When CaMnSb2 (space group P4/nmm, No. 129) is calculated with hybrid DFT (HSE06) (remark: not the ground state), the total magnetic moment per formula unit is 4.49 μB.
When Cs2SmF5 (space group Pnma) is calculated with DFT (r2SCAN) (remark: 4f moments left out), the net magnetic moment is 0.00 μB/formula unit.
When GaMo4Te8 (space group F-43m, No. 216) is calculated with r²SCAN+rVV10, the net moment per formula unit is 1.00 μB.
When BaPbBr4 (space group Pmn2_1, No. 31) is calculated with r²SCAN+rVV10, the net magnetic moment is 0.00 μB per formula unit.
When Co3Ge (space group P6_3/mmc, No. 194) is calculated with r²SCAN+rVV10, the magnetic moment is 4.27 μB per formula unit.
We ran r²SCAN+rVV10 on InSnI3 (space group Pnma, No. 62) and found that its magnetic moment per formula unit is 0.00 μB.
We ran optB86b-vdW on ZrOSe (space group P4/nmm, No. 129) and found that its magnetic moment per formula unit is 0.00 μB.
We ran TM on Cd2CuP2O8 (space group P-1, No. 2) (remark: other calculations of this phase find no net moment) and found that its magnetic moment is 1.00 μB per formula unit.
We ran DFT-PBEsol on TiTaO4 (space group P-42_1m, No. 113) (remark: other calculations of this phase find no net moment) and found that its net moment is 0.83 μB per formula unit.
We ran r²SCANh on TiGeO4 (space group Cmmm, No. 65) and found that its total spin moment per formula unit is 0.00 μB.
When Zn2ZrTiN4 (space group P1) is calculated with HSEsol, the magnetic moment is 0.00 μB/formula unit.
When antifluorite Na2O is calculated with r²SCAN0, the total spin moment per formula unit is 0.00 μB.
When CuMoF6 (space group R-3, No. 148) is calculated with WC (remark: another spin order may be lower), the total spin moment per formula unit is 1.00 μB.
When RbLuOF2 (space group P4/mmm, No. 123) is calculated with r²SCAN+rVV10, the total magnetic moment per formula unit is 0.00 μB.
We ran DFT (r2SCAN) on Sc3CdC2 (space group P6_3/mmc, No. 194) and found that its net moment per formula unit is 0.00 μB.
When marcasite LiO2 is calculated with r²SCANh, the total spin moment is 0.00 μB/formula unit.
When PaAs (space group Fm-3m, No. 225) is calculated with DFT (r2SCAN), the magnetic moment per formula unit is 0.00 μB.
When Y2GeI2 (space group R-3m, No. 166) is calculated with r²SCAN+rVV10, the magnetic moment per formula unit is 0.00 μB.
When Heusler Ni2NbAl is calculated with OFR2, the net moment is 0.00 μB per formula unit.
When HfCo2Ga (space group Fm-3m) is calculated with DFT-PBEsol (remark: other calculations of this phase find no net moment), the total magnetic moment is 0.96 μB/formula unit.
We ran DFT (r2SCAN) on Cu2Ga2Se3S (space group C2) and found that its magnetic moment is 0.00 μB per formula unit.
When NiVO3 (space group Cmcm, No. 63) is calculated with DFT (r2SCAN), the net magnetic moment per formula unit is 0.00 μB.
When Ni2HfZrS6 (space group P-3m1, No. 164) is calculated with r²SCAN+rVV10 (remark: the magnetic order is undecided), the total magnetic moment is 1.29 μB per formula unit.
We ran DFT (r2SCAN) on NbN (space group P-62m) and found that its net magnetic moment per formula unit is 0.00 μB.